{"formula": "Pm-3m NbO(100) on P212121 BaGeO3(001)", "xc": "r²SCAN+rVV10", "remark": "this method failed a lab check: work of separation", "work per unit area to separate the interface into two free surfaces [J/m2]": 1.49}
{"formula": "Ir1 O6 Sc1 Y1", "sg": "P-31c, No. 163", "xc": "r²SCAN", "average on-site force constant of Y [N/m]": 160, "average on-site force constant of Sc [N/m]": 227, "average on-site force constant of Ir [N/m]": 747, "average on-site force constant of O [N/m]": 207}
{"formula": "Au5Ni", "sg": "P4/mmm", "xc": "HISS", "remark": "without LO-TO splitting", "highest-frequency Γ mode without LO–TO splitting [cm⁻¹]": 214}
{"formula": "O12 P3 Rb1 Zr2", "sg": "R-3c, No. 167", "case": "Al_Zr defect", "xc": "r²SCAN with HSE06 band edges", "remark": "further charges may be stable", "number of unpaired electrons in the 0 charge state": 1, "number of unpaired electrons in the -1 charge state": 0.00}
{"formula": "Mo3RuCN", "sg": "Imm2", "xc": "r²SCAN", "longest center-to-vertex distance in the Ru coordination polyhedron [Å]": 2.149}
{"formula": "TlRu(SO4)2", "sg": "R-3", "xc": "r²SCAN", "separation of the two highest valence bands in the VBM spin channel [eV]": 0.01}
{"formula": "Ba2 Co2 O6 Pa1", "sg": "R-3m, No. 166", "xc": "r²SCAN+U", "average volume per atom [Å^3/atom]": 16.8}
{"formula": "ordered CuIn0.5Ga0.5TeSe", "sg": "C2, No. 5", "case": "F_Se defect, under the most favorable growth conditions for the defect", "xc": "r²SCAN+rVV10 with HSE06 band edges", "formation energy (E_F = E_g/2) [eV]": 1.62}
{"formula": "Bi1 K1 P2 S6 (10-1)", "sg": "P21, No. 4", "case": "top layer S, then 2 S", "xc": "r²SCAN", "surface formation energy [J/m2]": 0.14}
{"formula": "Cd1 In1 P1 S1", "sg": "R3m, No. 160", "case": "for T = 300 K", "xc": "r²SCAN+rVV10", "cutoff frequency for 50% of the phonon heat transport [cm⁻¹]": 42, "cutoff frequency for 90% of the phonon heat transport [cm⁻¹]": 87}
{"formula": "S1 Sb4 Sc5", "sg": "I4/mmm, No. 139", "xc": "HSE06", "electronic density of states near the Fermi level (within about 0.2 eV) [states/eV per atom]": 0.211}
{"formula": "In3SbTe2", "sg": "Immm", "xc": "r²SCAN", "electrical resistivity along the a axis at 300 K [μΩ cm]": 18, "b-axis resistivity at 300 K [μΩ cm]": 16, "resistivity parallel to c at 300 K [μΩ cm]": 20}
{"formula": "Fe1 Ni2 Se4", "sg": "C2/m, No. 12", "xc": "r²SCAN", "per-atom electron population of the occupied Ni(3d) states": 8.6, "Ni 3d-band center vs. E_F (occupied states) [eV]": -2.58, "per-atom electron population of the occupied Fe(3d) states": 6.4, "Fe 3d-band center vs. E_F (occupied states) [eV]": -3.73, "per-atom electron population of the occupied Se(4p) states": 4.6, "Se 4p-band center vs. E_F (occupied states) [eV]": -3.71}
{"formula": "Mn11 O21 Ta4", "sg": "P-3c1, No. 165", "xc": "r²SCAN+U", "conduction-band density-of-states effective mass [m_e]": 1.0, "conduction-band effective DOS at 300 K [cm^-3]": 2.6e+19, "gap to the next-higher conduction band in the same spin channel [eV]": 0.03, "hole effective mass m_p* [m_e]": 5.0, "hole DOS mass m_dh [m_e]": 5.1, "valence band effective density of states N_v at 300 K [cm^-3]": 2.9e+20}
{"formula": "Hf3MnRh2", "sg": "P4/mmm", "xc": "r²SCAN", "ρλ product along the least favorable axis [×10⁻¹⁶ Ω m²]": 23.9}
{"formula": "ScIrZn4", "sg": "F-43m", "case": "193Ir Mössbauer spectrum", "xc": "r²SCAN", "δ_IS (Ir, rel. to Ir metal) [mm/s]": -1.24, "Mössbauer quadrupole splitting of iridium [mm/s]": 0.00}
{"formula": "glassy SiYAlON (30.4 at.% Si, 8.9 at.% Y, 3 at.% Al, 16.2 at.% O and 41.6 at.% N)", "xc": "r²SCAN+rVV10", "remark": "a learned potential made the glass; this method failed its lab check; its conductivities tend to be low", "vibrational thermal conductivity at 100 K in the Allen–Feldman model [W/(m·K)]": 0.399, "vibrational thermal conductivity at 150 K in the Allen–Feldman model [W/(m·K)]": 0.611, "vibrational thermal conductivity at 200 K in the Allen–Feldman model [W/(m·K)]": 0.772, "vibrational thermal conductivity at 250 K in the Allen–Feldman model [W/(m·K)]": 0.893, "vibrational thermal conductivity at 400 K in the Allen–Feldman model [W/(m·K)]": 1.11, "vibrational thermal conductivity at 500 K in the Allen–Feldman model [W/(m·K)]": 1.18}
{"formula": "Bi2 Mg2 Sr1", "sg": "C2/m, No. 12", "xc": "r²SCAN+rVV10", "ΔH_f [eV per atom]": -0.66}
{"formula": "Al6 Co4 Ni1 Rh1", "sg": "Imm2, No. 44", "case": "ε_[001] = +1%, uniaxial", "xc": "PBEsol", "longest center-to-vertex distance in the Rh coordination polyhedron [Å]": 2.884, "average lateral strain [%]": -0.270}
{"formula": "HfBe2", "sg": "P6/mmm", "xc": "HSE06", "calculated electronic band gap [eV]": 0.00}
{"formula": "Co1 Ir1 Zn1 Zr1", "sg": "F-43m, No. 216", "xc": "r²SCAN", "Zr 4d contribution to N(E_F) in states per eV per Zr atom": 0.35, "Co 3d contribution to N(E_F) in states per eV per Co atom": 0.38, "Ir 5d contribution to N(E_F) in states per eV per Ir atom": 0.22, "Zn 3d contribution to N(E_F) in states per eV per Zn atom": 0.010}
{"formula": "glassy S-Sb (24 at.% Sb, balance S)", "xc": "r²SCAN+rVV10", "remark": "a learned potential made the glass; this method failed its lab check; its conductivities tend to be low", "vibrational thermal conductivity at 600 K in the Allen–Feldman model [W/(m·K)]": 0.179}
{"formula": "Pt12 Rh1 Sn3", "sg": "P4/mmm, No. 123", "xc": "r²SCAN", "shortest Pt–Pt distance [Å]": 2.78, "NN Rh–Pt separation [Å]": 2.78, "NN Pt–Sn separation [Å]": 2.82}
{"formula": "La5 Mg3 N7", "sg": "P63/mmc, No. 194", "xc": "Meep, on r²SCAN with the gap of HSE06", "ER of the wire-grid polarizer (WGP) at 193 nm [dB]": 35.7, "wire-grid polarizer transmittance at 193 nm [%]": 25}